Calculations on Co3AuSi6 in R-3m with r²SCAN yield a ρ × λ (worst axis) of 48.8 ×10⁻¹⁶ Ω m².
Calculations on In5MoHf6 in Cmmm with r²SCAN yield a ρ × λ (worst axis) of 23.4 ×10⁻¹⁶ Ω m².
Calculations on LaYCu2Ga2 in P-3m1 with r²SCAN yield a ρ × λ (worst axis) of 19.2 ×10⁻¹⁶ Ω m².
With r²SCAN, we obtain for PtCaGeSi2 in I4mm a ρ × λ (worst axis) of 20.1 ×10⁻¹⁶ Ω m².
With r²SCAN, we obtain for Zn4Ag3Pd in Pmna a ρ × λ (worst axis) of 12.9 ×10⁻¹⁶ Ω m².
With r²SCAN, we obtain for AlZnLa3 in Cmcm a ρ × λ (worst axis) of 48.7 ×10⁻¹⁶ Ω m² and a spin polarization of the current of 16 %.
With r²SCAN, we obtain for AgPt3La2As4 in P-4m2 a ρ × λ (worst axis) of 52.5 ×10⁻¹⁶ Ω m².
With r²SCAN, we obtain for Ni14CuAs in Amm2 a ρ × λ (worst axis) of 12.6 ×10⁻¹⁶ Ω m² and a spin polarization of the current of 39 %.
Calculations on GaCo6Mn5 in Cmmm with r²SCAN yield a ρ × λ (worst axis) of 19.4 ×10⁻¹⁶ Ω m² and a spin polarization of the current of 97 %.
With r²SCAN, we obtain for ZnNiY2Si2 in Pmm2 a ρ × λ (worst axis) of 18.2 ×10⁻¹⁶ Ω m².
Calculations on Zn2Hf in P63/mmc with r²SCAN yield a ρ × λ (worst axis) of 53.9 ×10⁻¹⁶ Ω m².
With r²SCAN, we obtain for Al4AuBa3 in Pmmn a ρ × λ (worst axis) of 242 ×10⁻¹⁶ Ω m².
Calculations on In3CuCa in I4mm with r²SCAN yield a ρ × λ (worst axis) of 14.4 ×10⁻¹⁶ Ω m².
With r²SCAN, we obtain for Al6RhFe5 in Cmmm a ρ × λ (worst axis) of 30.6 ×10⁻¹⁶ Ω m².
With r²SCAN, we obtain for La2FeRu3 in R-3m a ρ × λ (worst axis) of 17.5 ×10⁻¹⁶ Ω m² and a spin polarization of the current of -10 %.
With r²SCAN, we obtain for Cu3Se8 in R-3 a ρ × λ (worst axis) of 16.0 ×10⁻¹⁶ Ω m².
Calculations on ordered Sr0.75Ca0.25Pd2 in R3m with r²SCAN yield a ρ × λ (worst axis) of 30.4 ×10⁻¹⁶ Ω m².
With r²SCAN, we obtain for PdNiGe in P4/nmm a ρ × λ (worst axis) of 30.8 ×10⁻¹⁶ Ω m².
Calculations on TiZrCN in R3m with r²SCAN yield a ρ × λ (worst axis) of 10.3 ×10⁻¹⁶ Ω m².
With r²SCAN, we obtain for RhNiSc2 in P4/mmm a ρ × λ (worst axis) of 13.1 ×10⁻¹⁶ Ω m².
Calculations on TaTiC in P3m1 with r²SCAN yield a ρ × λ (worst axis) of 12.4 ×10⁻¹⁶ Ω m² and a spin polarization of the current of -5 %.
Calculations on SnInNi2O6 in R3 with r2SCAN+U yield a ρ × λ (worst axis) of 46.9 ×10⁻¹⁶ Ω m² and a spin polarization of the current of 100 %.
Calculations on BiHf4AsP2 in P-6m2 with r²SCAN yield a ρ × λ (worst axis) of 66.6 ×10⁻¹⁶ Ω m².
Calculations on Zr2MgGe2 in P4/mbm with r²SCAN yield a ρ × λ (worst axis) of 52.7 ×10⁻¹⁶ Ω m².
With r²SCAN, we obtain for IrBaGe2 in Cmcm a ρ × λ (worst axis) of 48.0 ×10⁻¹⁶ Ω m².
With r²SCAN, we obtain for TlPtFr in C2/m a ρ × λ (worst axis) of 50.4 ×10⁻¹⁶ Ω m².
With r²SCAN, we obtain for Ca3Ag2Au2 in Cmmm a ρ × λ (worst axis) of 20.7 ×10⁻¹⁶ Ω m².
With r²SCAN, we obtain for Pt2Mg3Ca2 in C2/m a ρ × λ (worst axis) of 19.2 ×10⁻¹⁶ Ω m².
With r²SCAN, we obtain for Os3Ru3W2 in Pm a ρ × λ (worst axis) of 10.5 ×10⁻¹⁶ Ω m².
With r²SCAN, we obtain for Al9Fe4TbSi6 in P42/nmc a ρ × λ (worst axis) of 464 ×10⁻¹⁶ Ω m².
With r²SCAN, we obtain for SnAu2Lu2 in P42/mnm a ρ × λ (worst axis) of 41.0 ×10⁻¹⁶ Ω m².
Calculations on MnY2SrN4 in Cmcm with r²SCAN yield a ρ × λ (worst axis) of 521 ×10⁻¹⁶ Ω m².